MACE-MPA-0 (machine-learned potential) gives La$_2$Cu [Pnnm] a conventional cell volume (Z = 2) of 188.9 Å³ and a volume per atom of 31.49 Å³.